{"compound": "Be5 Pt1", "space_group": "No. 216", "system": "-1.2% isotropic strain within the (001) plane", "method": "GGA-PBEsol", "remark": "doubtful: the gap is so narrow that the bands may be crossed or inverted", "theoretical smallest direct gap [eV]": 0.751}
{"compound": "Nb2 Pt1 S8 Sn1", "space_group": "No. 6", "system": "free-standing 2D crystal, 2-layer-thick film", "method": "r2SCAN+rVV10", "mean distance to the nearest neighbour [Å]": 2.440, "height between the outermost atoms [Å]": 8.883, "mean spacing of the layers [Å]": 5.726}
{"compound": "C1 O3 Sr1", "space_group": "No. 160", "system": "ε_[1-100] = -1%, uniaxial", "method": "PBEsol+D3(BJ)", "energy relative to the unstrained cell [meV/atom]": 0.517, "uniaxial stress, positive in tension [GPa]": -1.383}
{"compound": "Cu1 Ga2 Ti3", "space_group": "No. 65", "method": "r²SCAN", "quadrupole coupling size (Ga) [MHz]": 28.8, "highest NQR line (Ga) [MHz]": 14.4}
{"compound": "Cu1 K1 Te1", "space_group": "No. 194", "system": "(11-24) face", "method": "r2SCAN+rVV10", "surface ionization energy [eV]": 3.70}
{"compound": "Si(CN2)2", "space_group": "Pn-3m", "method": "r²SCAN", "theoretical band gap [eV]": 4.82}
{"compound": "Cu1 In1 Po1 Se1", "space_group": "No. 24", "method": "HSE", "theoretical band gap [eV]": 0.14}
{"compound": "Co1 Fe2 Ni4 Pd1", "space_group": "No. 123", "method": "GGA-PBEsol", "elastic constant C44 [GPa]": 141.8, "Poisson's ratio (Hill average)": 0.298, "longitudinal speed of sound in a polycrystal [km/s]": 6.099, "transverse speed of sound in a polycrystal [km/s]": 3.273, "elastic Debye temperature [K]": 486.2}
{"compound": "K2 Pb1 S1 Se1", "space_group": "No. 11", "method": "PET-OMat-S (machine-learned potential)", "volume [Å³/atom]": 37.9}
{"compound": "Al1 Fe1 Ir1 Zr1", "space_group": "No. 216", "method": "r²SCAN", "elastic constant (C11) [GPa]": 357, "elastic constant (C12) [GPa]": 131, "elastic constant (C44) [GPa]": 120}
{"compound": "C3 N6 Sc2", "space_group": "No. 167", "method": "HSE", "theoretical band gap [eV]": 4.67}
{"compound": "NiCo2O6", "space_group": "Cmce", "method": "HSE", "sizes of the largest moments within atomic spheres (Co) [μB]": 1.01}